* AlAu6Ti2 in P42/mnm: DFT (r2SCAN) average volume per atom 16.8 Å³/atom
* K3Cu2HP4O14 in P-1: DFT (r2SCAN) effective electron mass in the a direction 7.5 m₀